Calculated properties

Task: estimate the r2SCAN result for B_{i} in Sn3HgSbP (P21/m).
Answer: volume that one added B atom takes up 4.3 Å³ and change of the cell's net moment with one B atom added 0.00 μB